DFT results

According to GGA-PBE, sodium tantalum niobium phosphide (Na₂TaNbP₄) [C2/m, no. 12] has a unit cell volume of 307.8 Å³ and a number of formula units Z of 2.